Computed values

monoclinic Ti2Sr5N6 [C2/c, no. 15] by r2SCAN shifted to the HSE06 gap -> refractive index extrapolated to infinite wavelength 2.29, high-frequency dielectric constant ε_∞ 5.23, real refractive index (589 nm) 2.43, double refraction at long wavelengths 0.038, optical anisotropy Δn (589 nm) 0.044, direct absorption edge (α = 1 μm⁻¹) 2.91 eV
InGa2BSb3P [Cm], +2% biaxial strain in the (010) plane by PET-OMat-S (machine-learned potential) -> min. optical phonon freq. at Γ (imag. as negative) 35.08 1/cm